DFT results

SrAgTe2S4 (I-42m); DFT (r2SCAN); formation energy: -0.55 eV per atom
Ba3RuOH6 (P4/mbm); DFT (r2SCAN); formation energy: -0.65 eV per atom
Ca3CdSe4 (P4/mmm); r²SCAN+rVV10; formation energy: -1.90 eV per atom
Sr3Bi2Te2S4 (R-3m); r²SCAN+rVV10; formation energy: -1.50 eV per atom
Cd2AlIn3O8 (R-3m); MACE-MPA-0+D3(BJ) (machine-learned potential); formation energy: -1.88 eV per atom
Fe5Pd7 (C2/m); DFT (LDA) (remark: doubtful: it includes the strain energy of another functional's geometry); formation energy: 0.05 eV per atom
Cs4Cd2GaVSe8 (C2); DFT (r2SCAN); formation energy: -1.10 eV per atom
Cu2HgSiSe2S2 (Pmn21), random alloy; DFT (r2SCAN); formation energy: -0.42 eV per atom
AuAg (R-3m); MACE-MPA-0 (machine-learned potential); formation energy: -0.04 eV per atom [measured: Ag0.5Au0.5 (alloy, Fm-3m): formation enthalpy = -0.95 kcal/mol, or -0.0412 eV/atom (solid solution)]
SrPd4P2 (P42/mnm); DFT (r2SCAN); formation energy: -0.76 eV per atom
C7Cl5N (Pc); rVV10; formation energy: 0.03 eV per atom
ErAgTe2 (P-421m); r²SCAN+rVV10; formation energy: -1.06 eV per atom
TlCaF5 (C2/c); DFT (r2SCAN); formation energy: -2.90 eV per atom
Ba3MoN4 (P-421c); DFT (r2SCAN); formation energy: -0.94 eV per atom
Sc3Ag3Te4Se2 (C2/m); SCAN+rVV10; formation energy: -0.98 eV per atom
CdZnSn2As4 (I-4); PBEsol+D3(BJ) (remark: doubtful: it includes the strain energy of another functional's geometry); formation energy: -0.05 eV per atom
MgPd2In4 (R-3m); DFT (r2SCAN); formation energy: -0.40 eV per atom
CoMn2O6 (C2/m); r²SCAN+U+rVV10; formation energy: -1.45 eV per atom
RaCoO2Cl (Cmcm); r²SCAN+U; formation energy: -2.07 eV per atom
Zr2Ru6B (Fm-3m); DFT (r2SCAN); formation energy: -0.39 eV per atom
Co2AsTe2 (P63/mmc); r²SCAN+rVV10; formation energy: -0.17 eV per atom
Sc5SiSe5 (C2/m); DFT (r2SCAN); formation energy: -1.75 eV per atom
MoRh2Cu (I4/mmm); DFT-PBEsol; formation energy: -0.13 eV per atom
Ti6PdAs2 (P-62m); DFT (r2SCAN); formation energy: -0.72 eV per atom